With r²SCAN, we obtain for ZnMoN2 [P63mc] a total magnetic moment per formula unit of 0.00 μB.

Calculations on Cr2WN4 [Fd-3m] with PBE yield a total magnetic moment per formula unit of 0.00 μB.

Calculations on Sb4Te2Se [R-3m] with r2SCAN+rVV10 yield a total magnetic moment per formula unit of 0.00 μB.

Calculations on C7H4FeN2O6 [Pna21] with r2SCAN+rVV10 yield a total magnetic moment per formula unit of 0.00 μB.

Calculations on CsAgTe [Cmcm] with HSEsol yield a total magnetic moment per formula unit of 0.00 μB.

With r2SCAN+rVV10, we obtain for palladium chloride [P-3m1] a total magnetic moment per formula unit of 0.00 μB.

Calculations on Ba2SrRuO6 [R-3] with r²SCAN (remark: another spin order may be lower) yield a total magnetic moment per formula unit of 2.0 μB.

Calculations on Al3Sn2F17 [C2/c] with r²SCAN yield a total magnetic moment per formula unit of 0.00 μB.

Calculations on TlFeF6 [R-3] with r2SCAN+U yield a total magnetic moment per formula unit of 0.00 μB.

Calculations on potassium perrhenate [F-43m] with r²SCAN yield a total magnetic moment per formula unit of 0.00 μB.

With r²SCAN, we obtain for CaPd2AuBi [P4/nmm] a total magnetic moment per formula unit of 0.00 μB.

With r2SCAN+D3(BJ), we obtain for VSnS2Se2 [P2/m] (remark: another spin order may be lower) a total magnetic moment per formula unit of 1.05 μB.

With r2SCAN+rVV10, we obtain for NaMgBi [P4/nmm] a total magnetic moment per formula unit of 0.00 μB.

With r2SCAN+rVV10, we obtain for RbLiPaBr6 [P-31c] a total magnetic moment per formula unit of 1.00 μB.

With r2SCAN+rVV10, we obtain for CaSn2P2 [P63/mmc] a total magnetic moment per formula unit of 0.00 μB.

With optB88-vdW, we obtain for Sr2TiRuO6 [I4/m] a total magnetic moment per formula unit of 1.76 μB.

With LDA, we obtain for Pb3Fe2O4Cl2 [I4/mmm] (remark: another spin order may be lower) a total magnetic moment per formula unit of 6.66 μB.

With HSE06, we obtain for zirconium tungstate [P213] a total magnetic moment per formula unit of 0.00 μB.

Calculations on La3Fe2Si2P [I4/mmm] with r²SCAN yield a total magnetic moment per formula unit of 0.00 μB.

With r2SCAN+rVV10, we obtain for UTiO5 [Pma2] a total magnetic moment per formula unit of 0.00 μB.

Calculations on Fe5Hg [Cmmm] with BEEF-vdW (remark: another spin order may be lower) yield a total magnetic moment per formula unit of 12.45 μB.

Calculations on HfNb2Te9 [P21/m] with optB86b-vdW yield a total magnetic moment per formula unit of 0.00 μB.

With PBEsol, we obtain for Mn2Ni4SiGe [P4/mmm] (remark: another spin order may be lower) a total magnetic moment per formula unit of 7.37 μB.

Calculations on PbCu3O4 [Imma] with r²SCAN yield a total magnetic moment per formula unit of 0.00 μB.